Simulation summary

Compound  Symmetry  Theory  Remark  Result
TcNb7ScCuO21  P1, no. 1  r²SCAN  -  total spin moment 0.00 μB per formula unit
RuNdSr2O6  Fm-3m, no. 225  r²SCAN  doubtful  total magnetic moment 0.00 μB per formula unit
CaMgB2O5  P21/c  HSE  -  net moment per formula unit 0.00 μB
NaNbSe2  R3m  r²SCAN  -  total magnetic moment 0.00 μB/formula unit
Ag3NaTe2  P21, no. 4  GGA-PBE  -  net moment per formula unit 0.00 μB
InNaCl2  P4/mmm, no. 123  r2SCAN+rVV10  -  net moment per formula unit 0.00 μB
aluminum phosphate (AlPO4)  Fddd, no. 70  r²SCAN  -  total magnetic moment 0.00 μB per formula unit
Cu3O5B  P21/c, no. 14  r²SCAN  -  total magnetic moment per formula unit 0.00 μ_B
spinel cadmium chromite  Fd-3m, no. 227  B3LYP  in its own antiferromagnetic order  total magnetic moment 0.00 μB per formula unit
Fe3Ir  P4/mmm  r²SCAN  -  total spin moment 9.55 μB/formula unit
Mn3CrS4  Pm  r2SCAN+rVV10  -  magnetic moment per formula unit 1.00 μB
lithium hexahydroxoplatinate(IV) (Li2Pt(OH)6)  C2, no. 5  r2SCAN+rVV10  -  total magnetic moment 0.00 μB per formula unit